Task: estimate the AM05 result for alpha-copper(I) azide (remark: it relaxed far from the starting structure).
Answer: unit-cell volume (32 atoms) 1573 Å³

Q: What does GGA-PBEsol give for hexagonal-diamond Ge [P63/mmc]?
A: The unit cell volume is 91.16 Å³ and the number of atoms in the cell is 4.

Task: estimate the r2SCAN+D3(BJ) result for Ga4Te2SeS [R3m].
Answer: cell volume V (hexagonal axes, 24 atoms) 637.9 Å³

Task: estimate the r²SCAN result for Zr2Mo3Co [P63/mmc, No. 194].
Answer: cell volume (12 atoms) 206.5 Å³

Task: estimate the r²SCAN result for yttrium disilicide [P6/mmm, No. 191].
Answer: volume of the unit cell 57.30 Å³ and number of formula units Z 1

Q: What does OFR2 give for LaNiZnGa2 [I-4m2, No. 119]?
A: The cell volume V (10 atoms) is 180.4 Å³.

Q: What does r²SCAN give for Cs3AuI2 [Immm, No. 71]?
A: The unit-cell volume is 667.0 Å³, the number of formula units Z is 2 and the volume per atom is 55.58 Å³.

Q: What does GGA-PBE give for CoNiAl2 [Pmm2, No. 25]?
A: The cell volume is 49.83 Å³ and the number of formula units Z is 1.

Q: What does r²SCAN give for TaCrMo2N4 [P-6m2, No. 187]?
A: The unit cell volume is 78.09 Å³ and the number of formula units Z is 1.

Q: What does r²SCAN give for Zn3SeTe2 [P3m1, No. 156]?
A: The volume of the conventional unit cell is 319.3 Å³ and the number of formula units Z is 2.

Q: What does MACE-MPA-0+D3(BJ) (machine-learned potential) give for beta-gallium(II) selenide?
A: The conventional cell volume (Z = 4) is 198.7 Å³.

Q: What does r2SCAN+D3(BJ) give for ZnInGaS4 [I-4, No. 82]?
A: The unit cell volume (Z = 2) is 307.4 Å³ and the volume per atom is 21.96 Å³.